First-principles data

## tetragonal Sr2Au2CoO2S2 (space group I4/mmm)
vdW-DF results
remark: another spin order may be lower
net moment: 2.31 μB per formula unit

## rhombohedral boron oxide (B2O3) (space group R-3c)
r²SCAN results
net moment: 0.00 μB per formula unit

## cubic Nb4Ni2B (space group Fd-3m)
GGA-PBE results
net moment: 0.00 μB per formula unit

## tetragonal ZnBeGe2N4 (space group I-4)
MS2 results
net moment: 0.00 μB per formula unit

## rhombohedral platinum hexafluoride (PtF6) (space group R-3)
r²SCAN results
net moment: 2.00 μB per formula unit

## Co6Ir (space group P-3m1)
r²SCAN results
net moment: 11.89 μB per formula unit

## rhombohedral Cs4NaBi2 (space group R-3m)
r2SCAN+rVV10 results
net moment: 0.00 μB per formula unit

## Mn2O3 (space group Pbca)
vdW-DF-cx results
remark: in its own antiferromagnetic order
net moment: 0.00 μB per formula unit

## monoclinic MoV3O8 (space group C2/m)
vdW-DF-C09 results
remark: another spin order may be lower
net moment: 4.58 μB per formula unit

## ScGa7Al2O15 (space group R-3)
r²SCAN results
net moment: 0.00 μB per formula unit

## cubic Mg3ZnO4 (space group Pm-3m)
HSE06 results
net moment: 0.00 μB per formula unit

## orthorhombic Er2VO5 (space group Pnma)
r2SCAN+U results
remark: 4f moments left out
net moment: 0.00 μB per formula unit

## rhombohedral BaHf(BO3)2 (space group R-3)
r2SCANh results
net moment: 0.00 μB per formula unit

## monoclinic NaNi3O2F6 (space group P21/c)
r²SCAN results
remark: another spin order may be lower
net moment: 7.00 μB per formula unit

## tetragonal ZrTiGa2 (space group P4/mmm)
r²SCAN results
net moment: 0.00 μB per formula unit

## orthorhombic K2ZnSn (space group Cmcm)
r2SCAN+rVV10 results
net moment: 0.00 μB per formula unit

## Ba2MnNiO6 (space group P4/mmm)
GGA-PBE results
remark: another spin order may be lower
net moment: 4.14 μB per formula unit

## rhombohedral TiInNi2O6 (space group R3)
GGA-PBEsol results
remark: another spin order may be lower
net moment: 3.0 μB per formula unit

## FeIr3Al2 (space group P-3m1)
r²SCAN results
net moment: 4.46 μB per formula unit

## Mn2GaO4 (space group Imma)
r2SCAN+U results
net moment: 0.00 μB per formula unit

## CuCdVO4 (space group Cmcm)
r²SCAN results
net moment: 0.00 μB per formula unit

## orthorhombic Ca4(CN2)N2 (space group Pnma)
HSE06 results
net moment: 0.00 μB per formula unit

## tetragonal Ti5TaSn2 (space group P-4m2)
r²SCAN results
net moment: 4.73 μB per formula unit

## orthorhombic YPTe (space group Pnma)
r²SCAN results
net moment: 0.00 μB per formula unit